Simulation summary

According to r2SCAN shifted to the HSE06 gap, tetragonal SrBaBr2F2 (No. 99) has a n∞ of 1.76, an ε_inf of 3.09, an index of refraction n for 589 nm light of 1.78, a zero-frequency electronic birefringence Δn(0) of 0.019, a birefringence at a wavelength of 589 nm of 0.021 and an Abbe number of 44.
According to r2SCAN shifted to the HSE06 gap, monoclinic Cu2CeTl2S4 (No. 12) has a n∞ of 2.89, an ε_inf of 8.33, an index of refraction n for 589 nm light of 3.42, a zero-frequency electronic birefringence Δn(0) of 0.355, a birefringence at a wavelength of 589 nm of 0.408 and a lowest photon energy with direct absorption coefficient α_dir ≥ 1 μm⁻¹ of 1.61 eV.
According to r2SCAN+rVV10 shifted to the HSE06 gap, C6H8FeN8O2S2 (C2/c) has a n∞ of 1.76, an ε_inf of 3.11, an index of refraction n for 589 nm light of 1.80, a zero-frequency electronic birefringence Δn(0) of 0.313, a birefringence at a wavelength of 589 nm of 0.341 and an Abbe number of 32.
According to r2SCAN+U shifted to the HSE06 gap, orthorhombic NiCuCsF5 (No. 74) has a n∞ of 1.55, an ε_inf of 2.41, an index of refraction n for 589 nm light of 1.57, a zero-frequency electronic birefringence Δn(0) of 0.042, a birefringence at a wavelength of 589 nm of 0.050 and an Abbe number of 43.
According to r2SCAN shifted to the HSE06 gap, Rb2K5Au3O2 (I4/mmm) has a n∞ of 2.03, an ε_inf of 4.10, an index of refraction n for 589 nm light of 2.23, a zero-frequency electronic birefringence Δn(0) of 0.078, a birefringence at a wavelength of 589 nm of 0.180 and a lowest photon energy with direct absorption coefficient α_dir ≥ 1 μm⁻¹ of 1.60 eV.
According to r2SCAN shifted to the HSE06 gap, monoclinic Ag3BS3 (No. 15) has a n∞ of 2.54, an ε_inf of 6.44, an index of refraction n for 589 nm light of 2.74, a zero-frequency electronic birefringence Δn(0) of 0.206, a birefringence at a wavelength of 589 nm of 0.290 and a lowest photon energy with direct absorption coefficient α_dir ≥ 1 μm⁻¹ of 2.62 eV.
At the r2SCAN+rVV10 shifted to the HSE06 gap level, triclinic C14H18N2O4S (No. 2) shows a n∞ of 1.75, an ε_inf of 3.05, an index of refraction n for 589 nm light of 1.79, a zero-frequency electronic birefringence Δn(0) of 0.219, a birefringence at a wavelength of 589 nm of 0.264 and an Abbe number of 23.
According to r2SCAN+rVV10 shifted to the HSE06 gap, orthorhombic LuRbSiS4 (No. 62) has a n∞ of 2.15, an ε_inf of 4.63, an index of refraction n for 589 nm light of 2.22, a zero-frequency electronic birefringence Δn(0) of 0.064, a birefringence at a wavelength of 589 nm of 0.077 and an Abbe number of 22.
At the r2SCAN shifted to the HSE06 gap level, CaZn(AsO4)(OH) (P212121) shows a n∞ of 1.76, an ε_inf of 3.10, an index of refraction n for 589 nm light of 1.78, a zero-frequency electronic birefringence Δn(0) of 0.026, a birefringence at a wavelength of 589 nm of 0.027 and an Abbe number of 54. Experiment gives it a refractive index of 1.759 (austinite, at 589 nm, least principal value).
At the r2SCAN+rVV10 shifted to the HSE06 gap level, C7H4O2ClF (P-1) shows a n∞ of 1.80, an ε_inf of 3.26, an index of refraction n for 589 nm light of 1.86, a zero-frequency electronic birefringence Δn(0) of 0.492, a birefringence at a wavelength of 589 nm of 0.554 and an Abbe number of 20.
At the r2SCAN shifted to the HSE06 gap level, orthorhombic cadmium selenate (No. 31) shows a n∞ of 1.81, an ε_inf of 3.29, an index of refraction n for 589 nm light of 1.84, a zero-frequency electronic birefringence Δn(0) of 0.035, a birefringence at a wavelength of 589 nm of 0.036 and an Abbe number of 42.
According to r2SCAN shifted to the HSE06 gap, orthorhombic InGd2SbO7 (No. 74) has a n∞ of 1.98, an ε_inf of 3.93, an index of refraction n for 589 nm light of 2.02, a zero-frequency electronic birefringence Δn(0) of 0.002, a birefringence at a wavelength of 589 nm of 0.003 and an Abbe number of 38.